1. CrSnSeF$_2$ in P4/mmm, no. 123: r2SCAN average spin moment m$_s$ per Cr site including the moments it induces 4 μB
2. EuZn2Ge2 in I4/mmm: r²SCAN+U average spin moment m$_s$ per Eu site including the moments it induces 7.06 μB